Computed values

moncheite (PtTe2), (0001) facet; r²SCAN; adsorption energy of O by r2SCAN 2.266 eV; adsorption energy of OOH by r2SCAN 4.46 eV; adsorption energy of O less that of OOH by r2SCAN -2.19 eV